Calculated properties

[r2SCAN+D3(BJ)] Pt₄AgPdGe₂ in Cm, no. 8: cell volume V = 244.9 Å³, number of atoms in the cell = 16
[vdW-DF2] CsRb₂IrO₄ in I4̄m2, no. 119: cell volume V (Z = 2) = 356.5 Å³
[r2SCAN] SnGe₂Si in R3m, no. 160: cell volume V (hexagonal axes) = 298.9 Å³, number of formula units Z = 3
[HISS] CdHg₄SSeTe₃ in Cm, no. 8: cell volume V = 626.0 Å³, number of formula units Z = 2
[r2SCAN] perovskite KNiF₃: cell volume V = 63.80 Å³, number of atoms in the cell = 5
[SevenNet-0 (machine-learned potential)] In in Cmcm, no. 63 (remark: doubtful: it relaxed to a cell whose proportions differ from the given one's by over 8%): cell volume V = 110.6 Å³, number of atoms in the cell = 4
[PBEsol] Cd₂Hg₃Te₅ in I4̄m2, no. 119: cell volume V (20 atoms) = 689.6 Å³, volume per atom = 34.48 Å³
[r2SCAN] Hf₅ZrMnZn₅ in Imm2, no. 44: cell volume V = 418.2 Å³, number of formula units Z = 2
[r2SCAN] Cs₂MgClI₃ in Immm, no. 71: cell volume V = 586.2 Å³, number of atoms in the cell = 14
[PET-MAD-S 1.6+D3(BJ) (machine-learned potential)] CsK₂P in Fm3̄m, no. 225: cell volume V (Z = 4) = 518.2 Å³, volume per atom = 32.39 Å³
[r2SCAN+D3(BJ)] Hf2TaMoS4Se4 in C2/m (remark: not the ground state): cell volume V = 538.6 Å³, number of atoms in the cell = 24
[r2SCAN] RhPt₅In₂ in Pbam, no. 55: cell volume V (16 atoms) = 255.8 Å³